DFT-r2SCAN gives HfZrTi2O8 in #38 a volume of the unit cell of 251.7 Å³ and a number of atoms in the cell of 24.
rVV10 gives CsCl-type SrTe a volume of the unit cell (2 atoms) of 68.54 Å³.